| Compound | Space group | System | Theory | Remark | Result |
|---|---|---|---|---|---|
| Rb2Be2Si2O7 | Pnn2 | - | r2SCAN | - | largest linear electro-optic coefficient 0.94 pm/V; (n³r)_max 3.53 pm/V; maximum n³r/ε with ε along the applied field 0.63 pm/V |
| RhMnSrP<sub>2</sub> | I-4m2 | - | r2SCAN | - | average volume per atom 18 Å³ per atom |
| RhW<sub>5</sub>Ta<sub>6</sub> | Immm | - | r2SCAN+rVV10 | - | ρ 17.67 g/cm3; E<sub>compound</sub> − E<sub>competing</sub> phases 5 meV atom⁻¹; cohesive energy per atom 8.35 eV/atom; D(E<sub>F</sub>) 0.45 per eV per atom |
| CuScBaSe<sub>3</sub> | Cmcm | - | vdW-DF2 | doubtful: it includes the strain energy of another functional's geometry | formation enthalpy -1.6 eV/atom |
| GaNiSc | C2/m | - | r2SCAN | - | elastic shear modulus 40 GPa; E-modulus 108 GPa |
| BiSn<sub>4</sub>Ca<sub>2</sub>Sb<sub>3</sub> | Pm | at a pressure of 2 GPa | r2SCAN | - | calculated band gap E<sub>g</sub> 0.0 eV |
| Sb<sub>1.25</sub>Y<sub>0.75</sub>S<sub>3</sub> | Pnma | random substitutional alloy | HSE06 | - | calculated band gap with SOC 2.19 eV |
| Pt<sub>0.25</sub>Rh<sub>0.75</sub> | Fm-3m | random substitutional alloy | r2SCAN | - | average volume per atom 14 Å³ per atom |
| ZnCdSeTe | P3m1 | -3% biaxial strain parallel to (0001) | r2SCAN | - | average volume per atom 28 Å³ per atom |
| C<sub>12</sub>H<sub>20</sub>N<sub>6</sub>O<sub>8</sub>S<sub>2</sub>Zn | C2/m | - | HSE06 | - | calculated smallest valence-to-conduction band separation at the same k-point 3.00 eV; calculated band gap with SOC 3.00 eV |
| MnK<sub>6</sub>S<sub>4</sub> | P6<sub>3</sub>mc | - | r2SCAN+rVV10 | - | effective mass of conduction electrons within the a–b plane 0.50 m_e; effective mass of electrons along the crystallographic c axis 0.56 m_e |
| Al<sub>2</sub>Co<sub>5</sub>SiB<sub>2</sub> | P4/mbm | - | r2SCAN | - | magnetization 0.18 T; spin polarization P at the Fermi energy 43 % |
| ZnAgF<sub>6</sub> | P-31c | - | r2SCAN | - | bulk modulus K 43 GPa |
| barium disilicide | P6/mmm | -0.5% axial strain in the [11-20] direction | LDA | - | lowest zone-center optical phonon frequency (negative if imaginary) -83.17 cm⁻¹ |
| PbAg<sub>2</sub>BeS<sub>4</sub> | I-42m | - | PET-MAD-S 1.6 (machine-learned potential) | - | formation enthalpy -0.4 eV/atom |
| RbCsGeO<sub>2</sub>Se | C2/m | - | r2SCAN+rVV10 | - | distance to the convex hull 49 meV atom⁻¹; cohesive energy per atom 3.98 eV/atom; ρ 4.22 g/cm3 |